## Ti2ZnAl (space group P4/mmm, No. 123)
rMS-RPBEl results
cell volume V: 63.39 Å³
number of atoms in the cell: 4

## In3Al2GaSb6 (space group P31m)
PET-MAD-S 1.6 (machine-learned potential) results
conventional cell volume: 385.1 Å³
number of atoms in the cell: 12

## BiScO3 (space group P3m1, No. 156)
PET-OMat-S (machine-learned potential) results
cell volume: 69.13 Å³
number of atoms in the cell: 5

## Hf2V2C3 (space group C2/m, No. 12)
DFT-r2SCAN results
cell volume V (14 atoms): 169.3 Å³

## Li2LaYTe4 (space group P2/m)
DFT-PBEsol results
unit cell volume: 231.1 Å³
number of formula units Z: 1

## Zn13Sb8As2 (space group C2, No. 5)
DFT-r2SCAN results
cell volume V (Z = 2): 1045 Å³

## Pd8SnGe (space group C2/m, No. 12)
MACE-MPA-0 (machine-learned potential) results
unit cell volume (20 atoms): 342.8 Å³

## W2N (space group P4_2/mnm, No. 136)
DFT-PBEsol results
unit cell volume (Z = 2): 73.87 Å³